HgSeSn₄Te₄ (R3m, no. 160) by DFT (PBEsol) → lowest optical phonon at the zone centre (negative if imaginary) 33.10 cm⁻¹
Co₂N (dicobalt nitride) (Pnnm, no. 58), +5.4% shear, axes [001] and [100] by r2SCAN meta-GGA → lowest optical phonon at the zone centre (negative if imaginary) 121.6 cm⁻¹
SrO (strontium oxide) (P6₃/mmc, no. 194), in the BaO lattice by PET-OMAD-S (machine-learned potential) → lowest optical phonon at the zone centre (negative if imaginary) -82.63 cm⁻¹
C₆Cl₄O₂ (P2₁/c, no. 14), under 4.5 GPa pressure by HSE06+D3(BJ) → lowest optical phonon at the zone centre (negative if imaginary) 34.27 cm⁻¹
Ag₂BeSnTe₄ (I4̄2m, no. 121), +1.5% shear, axes [100] and [001] by PET-OMAD-S (machine-learned potential) → lowest optical phonon at the zone centre (negative if imaginary) 40.78 cm⁻¹
Ge₅Si₃ (Amm2, no. 38) by r2SCAN meta-GGA → lowest optical phonon at the zone centre (negative if imaginary) 72.61 cm⁻¹
CdSe (Fm-3m), +2.4% biaxial strain in the (110) plane, other dimensions held by DFT (PBEsol) → lowest optical phonon at the zone centre (negative if imaginary) 61.35 cm⁻¹
F₄O₂OsRb₂ (C2/m, no. 12) by DFT (PBEsol) → lowest optical phonon at the zone centre (negative if imaginary) 62.69 cm⁻¹
Nb3Ir (Pm-3n), -0.5% biaxial strain in the (001) plane by DFT (PBEsol) → lowest optical phonon at the zone centre (negative if imaginary) 108.9 cm⁻¹
Heusler Co₂MnSb by r2SCAN meta-GGA → lowest optical phonon at the zone centre (negative if imaginary) 198.8 cm⁻¹
Ca₂CuO₃ (dicalcium cuprate) (Immm, no. 71), under biaxial strain of +2% in the (100) plane by vdW-DF-cx → lowest optical phonon at the zone centre (negative if imaginary) 149.1 cm⁻¹
Al (aluminum) (Cmcm, no. 63) by DFT (PBEsol) → lowest optical phonon at the zone centre (negative if imaginary) 141.4 cm⁻¹
AgBrK₂O (P4/mmm, no. 123), in the K₂NaOBr lattice by DFT (PBEsol) → lowest optical phonon at the zone centre (negative if imaginary) 38.22 cm⁻¹
Cr₃N (P6₃22, no. 182), under biaxial strain of -3% in the (0001) plane by PET-OMat-S (machine-learned potential) → lowest optical phonon at the zone centre (negative if imaginary) 125.3 cm⁻¹
CuHfSn (P6₃mc, no. 186), +2% [11̄00] uniaxial strain, lateral dimensions fixed by r2SCAN meta-GGA → lowest optical phonon at the zone centre (negative if imaginary) 93.57 cm⁻¹
AlCl₆Lu (C2, no. 5) by PET-OMAD-S+D3(BJ) (machine-learned potential) → lowest optical phonon at the zone centre (negative if imaginary) 47.57 cm⁻¹
As₆Ga₅In (R3, no. 146) by DFT (PBEsol) → lowest optical phonon at the zone centre (negative if imaginary) 49.40 cm⁻¹
ZnPt5 (C2/m) by DFT (PBEsol) → lowest optical phonon at the zone centre (negative if imaginary) 63.41 cm⁻¹
YHfIrZn (F-43m) by MACE-MPA-0 (machine-learned potential) → lowest optical phonon at the zone centre (negative if imaginary) 46.30 cm⁻¹
Ga₂HgSc₃ (P4/mmm, no. 123) by r2SCAN meta-GGA → lowest optical phonon at the zone centre (negative if imaginary) 66.66 cm⁻¹
CdCo₂NNi (P4/mmm, no. 123), in the Co₂NiZnN lattice by DFT (PBEsol) → lowest optical phonon at the zone centre (negative if imaginary) 159.4 cm⁻¹
CoLaSb (I4₁md, no. 109) by SevenNet-l3i5 (machine-learned potential) (remark: doubtful: it relaxed to a cell whose proportions differ from the given one's by over 8%) → lowest optical phonon at the zone centre (negative if imaginary) 32.67 cm⁻¹
Ir₃Nb (Pm3̄m, no. 221), under 2 GPa pressure by HSE12 → lowest optical phonon at the zone centre (negative if imaginary) 147.1 cm⁻¹
CaHSbZn (R3̄m, no. 166) by DFT (PBEsol) → lowest optical phonon at the zone centre (negative if imaginary) 61.38 cm⁻¹
Ag₂WS₄ (silver tungsten sulfide) (I4̄2m, no. 121) by DFT-LDA → lowest optical phonon at the zone centre (negative if imaginary) 53.57 cm⁻¹
CaCdSr (P4/nmm, no. 129) by PET-MAD-S 1.6 (machine-learned potential) → lowest optical phonon at the zone centre (negative if imaginary) 58.20 cm⁻¹
Br₂GaI (C2/m, no. 12) by MACE-MPA-0+D3(BJ) (machine-learned potential) → lowest optical phonon at the zone centre (negative if imaginary) 47.56 cm⁻¹
PbZrN2 (I-42d) by PET-MAD-S 1.6 (machine-learned potential) → lowest optical phonon at the zone centre (negative if imaginary) -101.8 cm⁻¹
AsCdLaO (P4/nmm, no. 129) by DFT-LDA → lowest optical phonon at the zone centre (negative if imaginary) 58.05 cm⁻¹
MgSe₃TeZn₃ (P3m1, no. 156) by AM05 → lowest optical phonon at the zone centre (negative if imaginary) 33.16 cm⁻¹
Na2HgSiS4 (I-42m) by HISS → lowest optical phonon at the zone centre (negative if imaginary) 52.67 cm⁻¹
RuSn₂ (I4/mcm, no. 140), +1.6% (100) biaxial strain, out-of-plane dimension fixed by HSE06 hybrid DFT → lowest optical phonon at the zone centre (negative if imaginary) 85.00 cm⁻¹